{"formula": "MgCdSeTe", "sg": "Cc", "xc": "PBEsol", "unit cell volume [Å³]": 483.8, "number of formula units Z": 4, "volume per atom [Å³]": 30.24}
{"formula": "Ga2SiSe", "sg": "I-42d", "xc": "r2SCAN+rVV10", "unit cell volume (Z = 4) [Å³]": 366.2}
{"formula": "K3Cu3As2", "sg": "R-3m", "xc": "r2SCAN+rVV10", "unit cell volume (hexagonal axes) [Å³]": 571.7, "number of formula units Z": 3}
{"formula": "BaLa2Ir", "sg": "R-3m", "xc": "TM", "unit cell volume (hexagonal axes) [Å³]": 471.8, "number of atoms in the cell": 12}
{"formula": "In6N5P", "sg": "Cm", "xc": "PBE", "unit cell volume (24 atoms) [Å³]": 421.3, "volume per atom [Å³]": 17.56}
{"formula": "SrCa3Ir2Ag2N2", "sg": "Cmmm", "xc": "PBEsol", "unit cell volume [Å³]": 389.1, "number of formula units Z": 2}
{"formula": "InP", "xc": "r2SCAN+D3(BJ)", "unit cell volume (Z = 4) [Å³]": 203.0}
{"formula": "La2GeTe", "sg": "R-3m", "xc": "PBE", "unit cell volume (hexagonal axes, Z = 3) [Å³]": 393.7}